First-principles data

According to r²SCAN+rVV10, monoclinic La$_{6}$Sb$_{3}$As$_{2}$Se [C2/m] has an average Bader charge of La of 1.62 e, an average Bader charge of Sb of -1.61 e, an average Bader charge of As of -1.73 e and an average Bader charge of Se of -1.41 e.

According to r²SCAN+rVV10, orthorhombic BaBiSb (barium bismuth antimonide) [Cmcm] has an average Bader charge of Ba of 1.23 e, an average Bader charge of Bi of -0.53 e and an average Bader charge of Sb of -0.70 e.

At the r²SCAN+rVV10 level, rhombohedral BiMnSe$_{2}$ (bismuth manganese selenide) [R-3m] shows an average Bader charge of Bi of 0.39 e, an average Bader charge of Mn of 1.18 e and an average Bader charge of Se of -0.79 e.

According to r²SCAN+rVV10, monoclinic C$_{7}$H$_{5}$N [Pc] has an average Bader charge of C of 0.10 e and an average Bader charge of N of -1.31 e.

According to DFT (r2SCAN), trigonal intermetallic CrRh$_{3}$Ga$_{2}$ [P-3m1] has an average Bader charge of Cr of 0.97 e, an average Bader charge of Rh of -0.71 e and an average Bader charge of Ga of 0.58 e.

At the r²SCAN+U level, Ag4NiF7 [P-1] shows an average Bader charge of Ag of 0.89 e, an average Bader charge of Ni of 1.49 e and an average Bader charge of F of -0.72 e.

At the DFT (r2SCAN) level, tetragonal intermetallic RhAu$_{4}$ [I4/m] shows an average Bader charge of Rh of 0.16 e and an average Bader charge of Au of -0.04 e.

According to DFT (r2SCAN), PaNiBN [P4/nmm] has an average Bader charge of Pa of 2.02 e, an average Bader charge of Ni of -0.21 e, an average Bader charge of B of 0.20 e and an average Bader charge of N of -2.00 e.

At the DFT (r2SCAN) level, La4RhZn3 [P4/mmm] shows an average Bader charge of La of 1.19 e, an average Bader charge of Rh of -1.54 e and an average Bader charge of Zn of -1.07 e.

According to DFT (r2SCAN), trigonal Cr$_{2}$C (chromium carbide) [P-31m] has an average Bader charge of Cr of 0.85 e and an average Bader charge of C of -1.70 e.

According to DFT (r2SCAN), AgPuTiS4 [Imma] has an average Bader charge of Ag of 0.50 e, an average Bader charge of Pu of 1.86 e, an average Bader charge of Ti of 1.84 e and an average Bader charge of S of -1.05 e.

According to DFT (r2SCAN), cubic Th$_{3}$P$_{4}$ (thorium phosphide) [I-43d] has an average Bader charge of Th of 2.03 e and an average Bader charge of P of -1.53 e.

At the DFT (r2SCAN) level, tetragonal AgMgInF$_{6}$ (silver magnesium indium fluoride) [P4$_{2}$nm] shows an average Bader charge of Ag of 0.80 e, an average Bader charge of Mg of 1.80 e, an average Bader charge of In of 2.21 e and an average Bader charge of F of -0.80 e.

At the DFT (r2SCAN) level, Ca2(O2)Cl3 [C2/m] shows an average Bader charge of Ca of 1.61 e, an average Bader charge of O of -0.40 e and an average Bader charge of Cl of -0.81 e.

According to DFT (r2SCAN), tetragonal intermetallic Ti$_{2}$FePd$_{9}$ [P4/mmm] has an average Bader charge of Ti of 1.59 e, an average Bader charge of Fe of 0.83 e and an average Bader charge of Pd of -0.45 e.

According to DFT (r2SCAN), GdMg2Ag [Fm-3m] has an average Bader charge of Gd of 0.69 e, an average Bader charge of Mg of 1.05 e and an average Bader charge of Ag of -2.78 e.

At the DFT (r2SCAN) level, tetragonal intermetallic Pt$_{2}$AuGa [P4/mmm] shows an average Bader charge of Pt of -0.48 e, an average Bader charge of Au of -0.01 e and an average Bader charge of Ga of 0.96 e.

At the r²SCAN+rVV10 level, orthorhombic HgSe (mercury selenide) [Pnma] shows an average Bader charge of Hg of 0.41 e and an average Bader charge of Se of -0.41 e.

At the DFT (r2SCAN) level, triclinic intermetallic Ni$_{3}$RuPt [P-1] shows an average Bader charge of Ni of 0.17 e, an average Bader charge of Ru of 0.07 e and an average Bader charge of Pt of -0.58 e.

According to DFT (r2SCAN), hexagonal intermetallic YPd$_{2}$Pt$_{3}$ [P6/mmm] has an average Bader charge of Y of 1.96 e, an average Bader charge of Pd of -0.28 e and an average Bader charge of Pt of -0.47 e.

At the DFT (r2SCAN) level, trigonal intermetallic Y$_{2}$Rh$_{3}$PdIn$_{2}$ [P3m1] shows an average Bader charge of Y of 1.73 e, an average Bader charge of Rh of -1.06 e, an average Bader charge of Pd of -0.93 e and an average Bader charge of In of 0.33 e.

According to DFT (r2SCAN), tetragonal Ba$_{2}$MgPd$_{3}$As$_{4}$ (barium magnesium palladium arsenide) [P-4m2] has an average Bader charge of Ba of 1.29 e, an average Bader charge of Mg of 1.59 e, an average Bader charge of Pd of -0.41 e and an average Bader charge of As of -0.74 e.

At the r²SCAN+rVV10 level, triclinic C$_{16}$H$_{8}$F$_{3}$NS$_{3}$ [P-1] shows an average Bader charge of C of 0.14 e, an average Bader charge of H of 0.07 e, an average Bader charge of N of -1.25 e, an average Bader charge of S of 0.15 e and an average Bader charge of F of -0.68 e.

At the DFT (r2SCAN) level, monoclinic Sc$_{2}$SrSi$_{3}$O$_{10}$ [P2$_{1}$/m] shows an average Bader charge of Sr of 1.69 e, an average Bader charge of Sc of 2.17 e, an average Bader charge of Si of 3.32 e and an average Bader charge of O of -1.60 e.